## RhPdGe (#62)
r2SCAN results
spectral reflectance R(λ) at 450 nm: 49 %
spectral reflectance R(λ) at 550 nm: 53 %
spectral reflectance R(λ) at 633 nm: 53 %
spectral reflectance R(λ) at 650 nm: 53 %

## Sn3Sb (#21)
r2SCAN+rVV10 results
spectral reflectance R(λ) at 450 nm: 83 %
spectral reflectance R(λ) at 550 nm: 83 %
spectral reflectance R(λ) at 633 nm: 83 %
spectral reflectance R(λ) at 650 nm: 83 %

## TbRhIn (P-62m)
r2SCAN results
spectral reflectance R(λ) at 450 nm: 53 %
spectral reflectance R(λ) at 550 nm: 48 %
spectral reflectance R(λ) at 633 nm: 46 %
spectral reflectance R(λ) at 650 nm: 47 %

## LaRu2GeN (Cmcm)
r2SCAN results
spectral reflectance R(λ) at 450 nm: 53 %
spectral reflectance R(λ) at 550 nm: 50 %
spectral reflectance R(λ) at 633 nm: 52 %
spectral reflectance R(λ) at 650 nm: 52 %